First-principles data

| Crystal | Symmetry | Theory | Calculated energy gap [eV] |
|---|---|---|---|
| NiPtF2 | R-3m | mBEEF | 0.00 |
| CeAgGe | P63mc | HSE06 | 0.00 |
| LaBiO3 | R-3 | HSE06 | 4.09 |
| GaFe14Cr | Cmmm | r2SCAN | 0.00 |